Calculated properties

We ran DFT-HSE06 on Ga3AsSb2 [F222] and found that its calculated E_gap is 0.00 eV.
When Cs2ReI4Cl2 [C2/m] is calculated with r2SCAN+rVV10, the ΔE_hull is 22 meV/atom, the cohesive energy E_c is 3.15 eV per atom, the density ρ is 5.01 g cm⁻³ and the formation energy per atom including spin-orbit coupling is -1.133 eV per atom.
When HfSb2 [P4/nmm] is calculated with DFT-r2SCAN, the avg. Bader charge (Hf) is 1.52 e and the avg. Bader charge (Sb) is -0.76 e.
When BaMg5Ga3 [Cmcm] is calculated with Meep, on r2SCAN, the polarization extinction ratio (PER) of the wire grid at 365 nm is 25.9 dB and the wire-grid polarizer transmittance at 365 nm is 71 %.
When Si2Te3S [C2] is calculated with DFT-r2SCAN, the CBM effective mass is 0.74 mₑ.
We ran r2SCAN+rVV10 with HSE06 band edges on HfS2(0001) with a ThSe(100) overlayer (remark: this method failed a lab check: a barrier's change between two metals on one substrate) and found that its Φ_Bn is 0.236 eV and its Φ_Bp is 1.61 eV.
We ran r2SCAN+U on NaTiP2O7 [P2_1/c] and found that its m_h* (∥ b) is 5.6 mₑ.
We ran r2SCAN+U on SrCuZnF6 [C2] and found that its cell volume per atom is 14.1 Å³/atom.
We ran r2SCAN+rVV10 on the GaSb(110)/ZnSnSb2(110) interface and found that its work of separation W_sep is 1.31 J/m2, its shortest interatomic distance across the interface is 2.62 angstrom and its interfacial dipole shift is -0.0108 eV.
We ran DFT-r2SCAN on FeCo7 [Cmmm] and found that its energy width ΔE of the hyperbolic window is 0.00 eV and its mean imaginary part of the interband dielectric function from 800 to 2500 nm is 31.
When Sr6Co3ScO12 [P1] is calculated with r2SCAN+U, the 24 component of the elastic stiffness tensor in Voigt notation is 2.2 GPa, the 25 component of the elastic stiffness tensor in Voigt notation is 12.1 GPa, the 26 component of the elastic stiffness tensor in Voigt notation is 1.5 GPa, the 34 component of the elastic stiffness tensor in Voigt notation is 2.4 GPa, the 35 component of the elastic stiffness tensor in Voigt notation is 6.3 GPa and the 36 component of the elastic stiffness tensor in Voigt notation is 16.2 GPa.
We ran DFT-HSE06 on CrSeS [P-6m2] and found that its calculated E_gap is 0.22 eV.
When holes in Sr3Sc2Bi4 [C2/m] is calculated with r2SCAN with spin–orbit coupling (remark: The undoped crystal's own electrons and holes change the coefficient by 10 μV/K or more up to 10¹⁸ per cm³ at 300 K, up to 10²⁰ at 600 K and up to 10²⁰ at 900 K, and the second set's often at heavier doping and lower temperature too. Those values hang on the gap, and on giving electrons and holes the same relaxation time. r2SCAN usually makes a gap too narrow), the peak relaxation-time-normalized power factor at 300 K is 5.1 ×10¹⁰ W/(m K² s), the peak relaxation-time-normalized power factor at 600 K is 9.9 ×10¹⁰ W/(m K² s) and the peak relaxation-time-normalized power factor at 900 K is 12 ×10¹⁰ W/(m K² s).
We ran DFT-r2SCAN on Bi2ZnB2O7 [Pba2] (remark: signs depend on the cell's orientation) and found that its piezoelectric stress coefficient e15 is -0.03 C m⁻², its piezoelectric stress coefficient e24 is 0.37 C m⁻², its piezoelectric stress coefficient e31 is 0.05 C m⁻², its piezoelectric stress coefficient e32 is 0.63 C m⁻² and its piezoelectric stress coefficient e33 is 0.41 C m⁻².
When K2AgNbO4 [I-4] is calculated with r2SCAN shifted to the HSE06 gap, the RI at 589 nm (polarization ⊥ c) is 1.84 and the c-axis refractive index at 589 nm is 1.83.
When Rb2SrZn3F12 [R-3m] is calculated with DFT-r2SCAN, the avg. Bader charge (Rb) is 0.93 e, the avg. Bader charge (Sr) is 1.75 e, the avg. Bader charge (Zn) is 1.68 e and the avg. Bader charge (F) is -0.72 e.
When a TlBiS2(0001)/Rb2HgO2(101) junction, lattice match 3 is calculated with r2SCAN+rVV10 with HSE06 band edges, the valence band lineup (TlBiS2 measured from Rb2HgO2) is 1.48 eV and the conduction band lineup (TlBiS2 measured from Rb2HgO2) is -1.51 eV.
We ran GAM on an AcGaF6(11-20) slab [R-3m] (3.6 Å thin film) and found that its calculated E_g (direct) is 6.005 eV.
We ran r2SCAN+U on NaFeAmWO6 [P21] and found that its NN W–O separation is 1.82 angstrom, its NN Fe–O separation is 2.05 angstrom, its NN Am–O separation is 2.34 angstrom and its NN Na–O separation is 2.34 angstrom.
When NaCd2MoF8 [Cmmm] is calculated with r2SCAN+U, the ΔE_hull is 28 meV/atom and the density ρ is 4.67 g cm⁻³.
We ran r2SCAN+rVV10 on LaAlSi [I4_1md] and found that its ΔH_f is -0.75 eV per atom.
When the FeRh(110)/4H SiC(10-10) interface is calculated with r2SCAN+rVV10, the shortest interatomic distance across the interface is 2.06 angstrom and the interfacial dipole shift is -0.145 eV.
When La4YIn5 [P4/mmm] is calculated with DFT-r2SCAN, the number of electrons in occupied 5s states per In atom is 1.2, the barycentre of the filled part of the In 5s band referenced to the Fermi energy is -5.45 eV, the number of electrons in occupied 5p states per In atom is 2.0 and the barycentre of the filled part of the In 5p band referenced to the Fermi energy is -1.60 eV.
When K2BaMgBr6 [P21/c] is calculated with r2SCAN+rVV10, the NN Mg–Br separation is 2.67 angstrom, the NN Ba–Br separation is 3.17 angstrom and the NN K–Br separation is 3.25 angstrom.
We ran r2SCAN+rVV10 on SnC2O4 [C2/c] and found that its mean phonon frequency ⟨ω⟩ for Sn atoms is 113 cm⁻¹, its mean phonon frequency ⟨ω⟩ for C atoms is 965 cm⁻¹ and its mean phonon frequency ⟨ω⟩ for O atoms is 505 cm⁻¹.
When TiRuRh6 [P4/mmm] is calculated with DFT-r2SCAN, the magnetization is 0.17 T and the DOS spin polarization at E_F is 24 %.
When NbSbF10 [P-1] is calculated with r2SCAN+rVV10, the absolute value of eQV_zz/h at the antimony nucleus is 123 MHz and the highest NQR transition frequency for Sb is 34.1 MHz.
When AgMg(CO3)2 [P-1] is calculated with r2SCAN shifted to the HSE06 gap, the static refractive index n(0) is 1.99, the ion-clamped dielectric constant is 3.96, the n at 589 nm is 2.44, the optical anisotropy Δn in the long-wavelength limit is 0.583, the birefringence Δn at 589 nm is 1.140 and the photon energy at which the direct absorption coefficient reaches 1 μm⁻¹ is 2.11 eV.
When ZrNi5Al4 [P4/mmm] is calculated with DFT-r2SCAN, the abs. cross section per particle volume (small sphere in water, 400–700 nm) is 20 μm²/μm³ and the abs. cross section per particle volume (small sphere in water, 700–1350 nm) is 7.7 μm²/μm³.
When the CdTe/HgCdTe (43.75% Hg) interface on Hg0.4375Cd0.5625Te(001) is calculated with HSE06 with spin–orbit coupling, the conduction band lineup (Hg0.4375Cd0.5625Te measured from CdTe) is -0.525 eV, the valence band lineup (CdTe measured from Hg0.4375Cd0.5625Te) is -0.222 eV, the calculated energy gap of CdTe is 1.263 eV and the calculated energy gap of Hg0.4375Cd0.5625Te is 0.516 eV.
When NpRh2Ge2 [I4/mmm] is calculated with DFT-r2SCAN, the maximum ρλ over the transport axes is 24.8 ×10⁻¹⁶ Ω m² and the spin polarization of the current is -18 %.
When a HfAs2(210) slab [Pnma] (terminated by Hf over As) is calculated with DFT-r2SCAN, the surface formation energy is 0.97 J/m2.